DFT results

r2SCAN gives Sc3Nb2WC6 (C2/m) a DOS at E$_{F}$ with SOC of 0.20 per eV per atom and an atomisation energy per atom including spin-orbit effects of 7.17 eV per atom. r2SCAN gives BaPd2Au (R-3m) a DOS at E$_{F}$ with SOC of 0.32 per eV per atom. r2SCAN predicts that orthorhombic GaNSbSc$_{4}$ (Cmcm, no. 63) has a DOS at E$_{F}$ with SOC of 0.57 per eV per atom. r2SCAN gives YCo4Sb2 (P42/mnm) a DOS at E$_{F}$ with SOC of 0.46 per eV per atom. r2SCAN predicts that orthorhombic Co$_{3}$Ir$_{5}$ (Cmmm, no. 65) has a DOS at E$_{F}$ with SOC of 0.94 per eV per atom and an atomisation energy per atom including spin-orbit effects of 5.68 eV per atom. r2SCAN predicts that A15 Mo3Sn (Pm-3n) has a DOS at E$_{F}$ with SOC of 0.55 per eV per atom. r2SCAN gives tetragonal Au$_{4}$Zn (I4/m, no. 87) a DOS at E$_{F}$ with SOC of 0.29 per eV per atom. r2SCAN predicts that CaPtAg (Imma) has a DOS at E$_{F}$ with SOC of 0.30 per eV per atom. r2SCAN predicts that Zr4Pt (I4/mmm) has a DOS at E$_{F}$ with SOC of 0.95 per eV per atom and an atomisation energy per atom including spin-orbit effects of 5.93 eV per atom. r2SCAN predicts that tetragonal Nb$_{4}$W$_{5}$ (I4/mmm, no. 139) has a DOS at E$_{F}$ with SOC of 0.52 per eV per atom and an atomisation energy per atom including spin-orbit effects of 7.08 eV per atom. r2SCAN predicts that La2Ir4AgGe3 (P-4m2) has a DOS at E$_{F}$ with SOC of 0.49 per eV per atom. r2SCAN gives tetragonal Ir$_{2}$Mg$_{2}$Si (P4/mbm, no. 127) a DOS at E$_{F}$ with SOC of 0.47 per eV per atom and an atomisation energy per atom including spin-orbit effects of 4.74 eV per atom. r2SCAN predicts that tetragonal Au$_{2}$GaLaMg (I-4m2, no. 119) has a DOS at E$_{F}$ with SOC of 0.57 per eV per atom. r2SCAN gives orthorhombic BaPt$_{5}$Sn$_{2}$ (Immm, no. 71) a DOS at E$_{F}$ with SOC of 0.56 per eV per atom. r2SCAN predicts that hexagonal Fe$_{6}$Ge$_{2}$ScSn$_{4}$ (P6/mmm, no. 191) has a DOS at E$_{F}$ with SOC of 0.40 per eV per atom. r2SCAN+rVV10 gives Ce$_6$BiS$_{12}$ (R-3) a DOS at E$_{F}$ with SOC of 1.47 per eV per atom. r2SCAN predicts that monoclinic CeN$_{3}$TaZr (P2$_{1}$/m, no. 11) has a DOS at E$_{F}$ with SOC of 0.31 per eV per atom. r2SCAN gives cubic AuSTa$_{5}$ (F-43m, no. 216) a DOS at E$_{F}$ with SOC of 0.48 per eV per atom. r2SCAN predicts that Ta2VRu5 (Pbam) has a DOS at E$_{F}$ with SOC of 0.36 per eV per atom and an atomisation energy per atom including spin-orbit effects of 6.66 eV per atom. r2SCAN predicts that Hf2BC (Cmcm) has a DOS at E$_{F}$ with SOC of 0.28 per eV per atom and an atomisation energy per atom including spin-orbit effects of 7.40 eV per atom. r2SCAN gives orthorhombic AgInPt$_{2}$ (Cmmm, no. 65) a DOS at E$_{F}$ with SOC of 0.29 per eV per atom. r2SCAN gives TaMo2 (I4/mmm) a DOS at E$_{F}$ with SOC of 0.38 per eV per atom. r2SCAN gives tetragonal BaIr$_{2}$N$_{2}$Sr (P-4m2, no. 115) a DOS at E$_{F}$ with SOC of 0.32 per eV per atom. r2SCAN gives rhombohedral Rh$_{4}$ScSn$_{2}$ (R-3m, no. 166) a DOS at E$_{F}$ with SOC of 0.26 per eV per atom. r2SCAN predicts that trigonal S$_{2}$SnY$_{3}$ (P-3m1, no. 164) has a DOS at E$_{F}$ with SOC of 0.60 per eV per atom. r2SCAN predicts that PtTe (Cmcm) has a DOS at E$_{F}$ with SOC of 0.40 per eV per atom. r2SCAN gives monoclinic Au$_{2}$Y$_{2}$Zn$_{3}$ (C2/m, no. 12) a DOS at E$_{F}$ with SOC of 0.43 per eV per atom. r2SCAN+U predicts that FrMn2P6O18 (C2/m) has a DOS at E$_{F}$ with SOC of 0.10 per eV per atom. r2SCAN gives Sr2NiPt3Si4 (P-4m2) a DOS at E$_{F}$ with SOC of 0.47 per eV per atom. r2SCAN predicts that rhombohedral Mg$_{3}$Ni$_{8}$Sn (R3m, no. 160) has a DOS at E$_{F}$ with SOC of 0.91 per eV per atom. r2SCAN predicts that tetragonal Ag$_{4}$Au$_{5}$ (I4/mmm, no. 139) has a DOS at E$_{F}$ with SOC of 0.25 per eV per atom. r2SCAN predicts that orthorhombic PdPt$_{3}$W$_{2}$ (Pmm2, no. 25) has a DOS at E$_{F}$ with SOC of 0.54 per eV per atom.